Computed values

crystal  symmetry  case  theory  remark  result
4H-SiC  -  boron–boron complex (BC–BC)  r2SCAN  -  binding energy (positive if they attract) (B_C(0) + B_C(+1) → B_C–B_C(+1)) 0.83 eV; binding energy (positive if they attract) (B_C(0) + B_C(0) → B_C–B_C(0)) 0.84 eV; binding energy (positive if they attract) (B_C(-1) + B_C(0) → B_C–B_C(-1)) 0.47 eV; binding energy (positive if they attract) (B_C(-1) + B_C(-1) → B_C–B_C(-2)) -0.47 eV
Ca2CN2Cl2  #12  -  PBEsol  -  lowest optical phonon at the zone centre (negative if imaginary) 119.3 cm⁻¹; mean electronic relative permittivity 3.409; mean lattice thermal conductivity at 300 K 4.076 W/(m K); mean lattice thermal conductivity at 300 K with a single isotope of each element 4.137 W/(m K); long-wavelength refractive index (mean over directions) 1.847
Tl3UPu3Te8  #166  -  r2SCAN+rVV10  -  nearest neighbours (U–Te) 3.09 Å; nearest neighbours (Pu–Te) 3.13 Å; nearest neighbours (Tl–Te) 3.43 Å
MgPd2Si2  Fmmm  -  r2SCAN  -  states at the Fermi level 0.34 per eV per atom
K4SnO4  #2  sodium atom occupying a potassium lattice site (NaK) (site 4 of 4), 1 of 16 replaced  HSE06  -  substitution energy 0.15 eV
α-quartz GeO2  -  yttrium–hafnium complex (YGe–HfGe)  HSE06  the host may rearrange around Hf_Ge–Y_Ge(+1); a lower state of Hf_Ge–Y_Ge(+1) may be missing  net spin moment (charge +1) 2 μB
Fe10O11  P-1  (001) surface, ending in O over Fe, O, Fe, O, Fe and O, from the bulk band edges  r2SCAN+U  -  surface electron affinity 3.19 eV
Y6TeO12  #148  -  GW (G0W0 from r2SCAN)  -  computed band gap 5.49 eV